CH2N4 (P1) | PET-OMat-S+D3(BJ) (machine-learned potential) | unit cell volume (Z = 1): 75.04 Å³
CO₄Si (F-43m, #216) | MACE-MPA-0 (machine-learned potential) | unit cell volume: 323.2 Å³ | number of formula units Z: 4
Mo₄Ti₃ (I4/mmm, #139) | EAM (force field) | unit cell volume: 227.7 Å³ | number of atoms in the cell: 14 | volume per atom: 16.27 Å³
CdScAsS (R3m) | PBEsol | unit cell volume (hexagonal axes): 313.8 Å³ | number of atoms in the cell: 12
Co₄Fe₅Ge₃O₁₆ (Cm, #8) | r²SCAN+U | unit cell volume: 593.6 Å³ | number of atoms in the cell: 56
cotunnite-type O₂Zr | r2SCAN | unit cell volume: 121.3 Å³ | number of atoms in the cell: 12
Nb₂Se₆Sr (P-31m, #162) | rSCAN | unit cell volume: 255.4 Å³ | number of atoms in the cell: 9
MnSi₃Tm₂ (P6₃/mmc, #194) | PBE | unit cell volume (Z = 4): 437.5 Å³
Nb2AuC (R-3m) | HSE06 | unit cell volume (hexagonal axes, Z = 3): 178.2 Å³
Al₅CuTa₂ (P4/mmm, #123) | r2SCAN | unit cell volume (8 atoms): 123.7 Å³ | volume per atom: 15.46 Å³
BaO₆SrZr₂ (Amm2, #38) | rigid-ion Morse (force field) (remark: doubtful) | unit cell volume (20 atoms): 291.5 Å³
scheelite CaO₄W | PBE | unit cell volume: 324.5 Å³ | number of formula units Z: 4 | volume per atom: 13.52 Å³
Br₂SZn (C2, #5) | r2SCAN | unit cell volume: 2012 Å³ | number of atoms in the cell: 64
LuTaO4 (I41/a) | r2SCAN | unit cell volume (Z = 4): 284.4 Å³
Al₂GaInSb₄ (Pm, #6) | PBE | unit cell volume: 253.0 Å³ | number of atoms in the cell: 8
Ag₅Mg₃ (C2/m, #12) | PET-OMAD-S (machine-learned potential) | unit cell volume: 276.9 Å³ | number of atoms in the cell: 16
fcc Ir | r2SCAN | unit cell volume (4 atoms): 56.86 Å³
Fe₄MnSc (F-43m, #216) | r2SCAN | unit cell volume: 336.0 Å³ | number of formula units Z: 4
Cd3Ag5Zn8 (Pm-3m) | PET-OMat-S (machine-learned potential) | unit cell volume: 270.3 Å³ | number of atoms in the cell: 16
PbGa2O4 (Cc) | PBEsol | unit cell volume: 421.7 Å³ | number of atoms in the cell: 28 | volume per atom: 15.06 Å³
N₂TaV (P-6, #174) | PBEsol | unit cell volume (12 atoms): 123.6 Å³ | volume per atom: 10.30 Å³
3R-CuLaO₂ | r²SCANh | unit cell volume (hexagonal axes): 216.5 Å³ | number of formula units Z: 3 | volume per atom: 18.04 Å³
beta-BMn | rVV10 | unit cell volume: 66.88 Å³ | number of atoms in the cell: 8
AlInN₅Sc₃ (Cm, #8) | PET-OMAD-S (machine-learned potential) | unit cell volume: 217.7 Å³ | number of formula units Z: 2
Ag₃AsSe₄ (Pmn2₁, #31) | r2SCAN | unit cell volume (16 atoms): 405.1 Å³
Bi₄Ce₂Zn (P-4m2, #115) | r²SCAN+rVV10 | unit cell volume (7 atoms): 206.6 Å³
V2Co2Zn (P4/mbm) | MACE-MPA-0 (machine-learned potential) | unit cell volume (10 atoms): 123.2 Å³
AgO₂Tl (R-3m, #166) | r2SCAN | unit cell volume (hexagonal axes, 12 atoms): 195.2 Å³ | volume per atom: 16.27 Å³
Ni₃Sb₄Sr₂Zr (P-4m2, #115) | HSE06 | unit cell volume: 223.7 Å³ | number of formula units Z: 1
RuS₃Sr (Pnma, #62) | MACE-MPA-0 (machine-learned potential) | unit cell volume (20 atoms): 403.9 Å³
CN₂Sr (I4/mcm, #140) | r²SCAN+rVV10 | unit cell volume (16 atoms): 219.8 Å³
CaHf₂O₆Sr (Amm2, #38) | PBEsol | unit cell volume: 253.7 Å³ | number of atoms in the cell: 20